## CuSnSb in I4mm
DFT (LDA) results
calculated energy gap: 0.00 eV

## (100) MgAgCu₂ surface in I4/mmm, 9.6 Å film
DFT-PBEsol results
calculated energy gap: 0.00 eV